[r²SCAN] Sr4Cu3Al in Pmm2, #25: bulk modulus = 28 GPa
[DD-r2SCANH with spin-orbit coupling] chalcopyrite copper gallium telluride in I-42d, #122: calculated band gap = 1.00 eV; vs expt.: band gap 1.23 eV (chalcopyrite)
[r²SCAN] Zr3PtPd2Al3 in P31m, #157, point defect Ni_Pd, 1 out of 6: density of states within about 0.4 eV of the Fermi level = 0.604 states/eV per atom
[r²SCAN] La4Y2Cu3P3O6 in Cmc21, #36: formation energy = -2.56 eV per atom